Simulation summary

r2SCAN run on NbTaCSi (R3m, rhombohedral) finished: cell volume V (hexagonal axes, Z = 3) = 169.5 Å³
r2SCAN+D3 run on Na₇Bi₃O₁₀ (P1̄, triclinic) finished: volume of the conventional unit cell (Z = 1) = 264.2 Å³, volume per atom = 13.21 Å³
r2SCAN+U run on Ni₂B₆O₁₁ (P3₁21, trigonal) finished: unit cell volume (Z = 3) = 438.3 Å³, volume per atom = 7.690 Å³
r2SCAN run on potassium neodymium tetraphosphate (C2/c, monoclinic) finished: volume of the unit cell (72 atoms) = 982.8 Å³
PBEsol run on Sc₄O₂SbTe (P6̄m2, hexagonal) finished: cell volume V (8 atoms) = 131.4 Å³
r2SCAN run on Zr₂Nb₂MoN₆ (Cmcm, orthorhombic) finished: unit cell volume (44 atoms) = 507.3 Å³
PET-OMat-S (machine-learned potential) run on IrAg2CuAl4 (P3m1) finished: unit-cell volume = 128.3 Å³, number of atoms in the cell = 8, volume per atom = 16.03 Å³
r2SCAN+U+rVV10 run on Bi₂FeO₅ (P1, triclinic) finished: volume of the unit cell (Z = 6) = 638.4 Å³
HSE06 run on WRu₃Ge₄ (R3, rhombohedral) finished: volume of the conventional unit cell (hexagonal axes) = 345.4 Å³, number of atoms in the cell = 24
r2SCAN run on Be3ZnS3Se (R3m) finished: volume of the unit cell (hexagonal axes) = 393.8 Å³, number of atoms in the cell = 24
r2SCAN+rVV10 run on GeSiC2 (P-6m2) finished: unit cell volume (4 atoms) = 60.62 Å³, volume per atom = 15.16 Å³
optPBE-vdW run on Mn₂Ga₂Sn (P3̄m1, trigonal) finished: unit cell volume (Z = 1) = 86.31 Å³, volume per atom = 17.26 Å³
r2SCAN run on Cd₃F₂Br₂Cl₂ (Fmmm, orthorhombic) finished: cell volume V (Z = 4) = 1028 Å³, volume per atom = 28.56 Å³
vdW-DF-cx run on CuAuBrI (Pmm2, orthorhombic) finished: unit cell volume = 114.9 Å³, number of atoms in the cell = 4, volume per atom = 28.71 Å³
PBEsol+D3(BJ) run on zinc-blende carborundum finished: unit cell volume (Z = 4) = 81.27 Å³, volume per atom = 10.16 Å³
r2SCAN+rVV10 run on Mg₂Sn₃Se₈ (P4₃32, cubic) finished: cell volume V (Z = 4) = 1373 Å³
r2SCAN+rVV10 run on BaW3ReN5 (P4mm) finished: unit-cell volume = 131.8 Å³, number of formula units Z = 1
vdW-DF2 run on KNaAsH (P3m1) finished: volume of the unit cell (4 atoms) = 104.8 Å³, volume per atom = 26.21 Å³
PBE run on CoNiAl2 (Cmmm) finished: volume of the conventional unit cell (Z = 4) = 190.1 Å³, volume per atom = 11.88 Å³
r2SCAN run on SiSe2 (Ibam) finished: volume of the unit cell = 367.0 Å³, number of atoms in the cell = 12
LAK run on Hf₄PtZn (P4/mmm, tetragonal) finished: unit-cell volume (Z = 1) = 120.5 Å³
MACE-MPA-0 (machine-learned potential) run on RbCl (Pm-3m) finished: unit cell volume = 63.39 Å³, number of atoms in the cell = 2
PET-MAD-S 1.6 (machine-learned potential) run on ordered In₀.₈Ga₀.₂P₀.₆Sb₀.₄ (R3m, rhombohedral) finished: unit cell volume (hexagonal axes) = 843.5 Å³, number of atoms in the cell = 30, volume per atom = 28.12 Å³
PET-MAD-S 1.6 (machine-learned potential) run on Ag₄AuSnSb₂ (P4̄m2, tetragonal) finished: cell volume V (8 atoms) = 165.3 Å³
r2SCAN run on AuGeBi (P3m1, trigonal) finished: cell volume (3 atoms) = 70.61 Å³
r2SCAN run on SrCrF₆ (R3̄, rhombohedral) finished: volume of the conventional unit cell (hexagonal axes) = 296.2 Å³, number of atoms in the cell = 24
HSEsol run on Ag₈Ga₇SbTe₈S₈ (P1, triclinic) finished: unit-cell volume = 811.5 Å³, number of atoms in the cell = 32
r2SCAN run on Cs₂MoCl₄Br₂ (I4/mmm, tetragonal) finished: unit cell volume = 592.2 Å³, number of formula units Z = 2, volume per atom = 32.90 Å³
r2SCAN+rVV10 run on SrCrO4 (I41/a) finished: cell volume V (Z = 4) = 326.6 Å³
PET-OMAD-S (machine-learned potential) run on Sn₃Si₆C (Imm2, orthorhombic) finished: volume of the unit cell (Z = 2) = 429.8 Å³
PBEsol run on orthorhombic platinum monosilicide finished: unit-cell volume (Z = 4) = 118.7 Å³, volume per atom = 14.84 Å³
r2SCAN+rVV10 run on SrPtAs₂O₅ (Pnma, orthorhombic) finished: unit cell volume (Z = 4) = 540.7 Å³, volume per atom = 15.02 Å³